Computed values

tetragonal BaCu2O2 (100)/tetragonal Ba2CaWO6 (101) junction
functional: r2SCAN+rVV10
work of separation: 1.52 J/m²
shortest distance across: 1.80 Å
interface dipole: 1.64 eV

monoclinic Nb2Se3 (10-1)/cubic CdSe (110) junction
functional: r2SCAN+rVV10
remark: this method failed a lab check: work of separation
work of separation: 0.286 J/m²

trigonal Ta2C (01-11)/cubic NbO (100) junction
functional: r2SCAN+rVV10
work of separation: 4.32 J/m²
shortest distance across: 2.25 Å
contact potential: 1.09 eV

monoclinic LuNbO4 (110)/tetragonal HgCdTe2 (100) [zincblende (110)] junction
functional: r2SCAN+rVV10
work of separation: 0.46 J/m²
shortest distance across: 2.33 Å
interface dipole: -0.87 eV

cubic CsF (100)/orthorhombic Ba2PdF6 (100) junction
functional: r2SCAN+rVV10
work of separation: 0.562 J/m²
shortest distance across: 2.72 Å
interface dipole: -1.99 eV

orthorhombic CuTe (001)/tetragonal MgF2 (110) junction
functional: r2SCAN+rVV10
remark: this method failed a lab check: work of separation
work of separation: 0.248 J/m²

Im-3m K(100) on Im-3m Na(100)
functional: r2SCAN+rVV10
work of separation: 0.280 J/m²
shortest distance across: 3.62 Å
contact potential: -0.460 eV

rhombohedral MoS2 (0001)/rhombohedral AgScO2 (11-20) junction, coincidence cell 2
functional: r2SCAN+rVV10
work of separation: 0.485 J/m²
shortest distance across: 2.84 Å
interface dipole: 0.158 eV

rhombohedral RbSmSe2 (11-20)/triclinic In4Sn3O12 (001) junction
functional: r2SCAN+rVV10
work of separation: 1.42 J/m²
shortest distance across: 2.23 Å
interface dipole: -0.96 eV

In (101)/Ti-ended Ti3AlC2 (0001) (312 MAX type) stack
functional: r2SCAN+rVV10
work of separation: 3.17 J/m²
work of adhesion (at most twice the metal's surface energy): 1.03 J/m²
contact angle: 0 degrees
spacing: 2.41 Å

hexagonal AlN (11-20)/trigonal GaPO4 (10-10) junction
functional: r2SCAN+rVV10
work of separation: 1.52 J/m²
shortest distance across: 1.70 Å
interface dipole: -1.85 eV

orthorhombic IrSi (011)/cubic Nb3Sn (100) junction
functional: r2SCAN+rVV10
work of separation: 3.90 J/m²
shortest distance across: 2.54 Å
contact potential: 1.13 eV

tetragonal ZnF2 (110)/tetragonal BaS3 (100) junction
functional: r2SCAN+rVV10
work of separation: 1.10 J/m²
shortest distance across: 2.35 Å
interface dipole: 0.927 eV

tetragonal TaP (103)/tetragonal NbP (103) junction
functional: r2SCAN+rVV10
work of separation: 2.68 J/m²
shortest distance across: 2.54 Å
contact potential: -0.02 eV

hexagonal Ru (10-11)/monoclinic ScAl3N4 (010) [wurtzite (11-20)] junction
functional: r2SCAN+rVV10
remark: this method failed a lab check: work of separation
work of separation: 2.60 J/m²

P21/m TaSe3(10-1) on P-3m1 CaZn2As2(0001)
functional: r2SCAN+rVV10
remark: this method failed a lab check: work of separation
work of separation: 0.421 J/m²

orthorhombic Pd3B (001)/tetragonal Cr5B3 (101) junction
functional: r2SCAN+rVV10
work of separation: 4.12 J/m²
shortest distance across: 1.69 Å
contact potential: 0.0875 eV

P63/mmc Zr(0001) on Fm-3m HfO2(111)
functional: r2SCAN+rVV10
remark: this method failed a lab check: work of separation
work of separation: 1.88 J/m²

cubic ZnS (110)/rhombohedral CdCN2 (11-20) junction, coincidence cell 2
functional: r2SCAN+rVV10
work of separation: 0.646 J/m²
shortest distance across: 2.02 Å
interface dipole: 1.15 eV

hexagonal WC (11-20)/orthorhombic Ni3B (010) junction
functional: r2SCAN+rVV10
work of separation: 4.87 J/m²
shortest distance across: 1.93 Å
contact potential: 0.409 eV

Cd (0001)/Al-ended Ti2AlC (0001) (211 MAX type) stack
functional: r2SCAN+rVV10
work of separation: 1.39 J/m²
work of adhesion (at most twice the metal's surface energy): 0.919 J/m²
contact angle: 0 degrees
spacing: 2.48 Å

Fm-3m Rh(100) on P-6m2 NbN(10-12)
functional: r2SCAN+rVV10
work of separation: 5.28 J/m²
shortest distance across: 2.40 Å
contact potential: 1.15 eV

L12 ThRh3 (110)/hcp Os (0001) junction
functional: r2SCAN+rVV10
work of separation: 4.73 J/m²
shortest distance across: 2.52 Å
contact potential: -1.21 eV

tetragonal CoGa3 (100)/rock-salt PaAs (100) junction
functional: r2SCAN+rVV10
work of separation: 1.91 J/m²
shortest distance across: 2.35 Å
contact potential: 1.01 eV